DFT results

CsLiMgPo2 (I-4m2) was studied in r2SCAN with spin–orbit coupling, where its SOC-induced valence-band spin splitting equals 15 meV, its α (VB spin splitting) equals 0.23 eV Å, its spin splitting of the conduction band equals 2 meV and its SOC-induced spin-splitting parameter α (conduction band) equals 0.21 eV Å.